C$_{19}$H$_{12}$N$_{2}$O$_{2}$S [P$\bar{1}$] by r²SCAN+rVV10 -> unit cell volume (Z = 2) 715.7 Å³
LaY2B6 [R-3m] by AM05 -> unit cell volume (hexagonal axes) 335.2 Å³, number of formula units Z 3
Mg$_{2}$HfTiN$_{4}$ [R$\bar{3}$m] by PBEsol -> unit cell volume (hexagonal axes, 24 atoms) 249.8 Å³
Hg$_{3}$PdGa$_{2}$Al$_{3}$ [P$\bar{6}$2m] by optB88-vdW -> unit-cell volume 182.3 Å³, number of formula units Z 1, volume per atom 20.25 Å³
AuBe [Pm-3m] by PET-OMat-S (machine-learned potential) -> unit cell volume 25.97 Å³, number of atoms in the cell 2
Ca4PSbBr2 [P2/m, no. 10] by PBEsol -> conventional cell volume 227.7 Å³, number of atoms in the cell 8, volume per atom 28.47 Å³
KPbF$_{3}$ [P2$_{1}$3] by r2SCAN -> unit cell volume (Z = 4) 413.6 Å³
Pb2YNbO6 [C2/m] by r2SCAN -> cell volume (20 atoms) 287.8 Å³
BaCaSn2O6 [P4/mmm] by SevenNet-l3i5 (machine-learned potential) -> conventional cell volume 140.6 Å³, number of formula units Z 1
Mg3Ag4Al [I4/mmm] by SG4 -> conventional cell volume 274.2 Å³, number of atoms in the cell 16
Pt$_{4}$AlSi [P4/mmm] by r2SCAN -> unit-cell volume 93.84 Å³, number of atoms in the cell 6, volume per atom 15.64 Å³
AgSi$_{29}$N$_{40}$ [Pm] by r2SCAN -> conventional cell volume 739.9 Å³, number of atoms in the cell 70, volume per atom 10.57 Å³
SrCaSn$_{2}$O$_{6}$ [Imm2] by SevenNet-l3i5+D3(BJ) (machine-learned potential) -> conventional cell volume 263.0 Å³, number of formula units Z 2, volume per atom 13.15 Å³
Ti$_{2}$S$_{4}$Br$_{3}$Cl [P1] by SevenNet-0+D3(BJ) (machine-learned potential) -> unit cell volume 223.6 Å³, number of formula units Z 1
Cu$_{2}$InGaSe$_{4}$ [I$\bar{4}$] by SevenNet-0 (machine-learned potential) -> volume of the conventional unit cell 383.3 Å³, number of formula units Z 2
fcc Hf by PET-OMat-S (machine-learned potential) -> cell volume (4 atoms) 89.58 Å³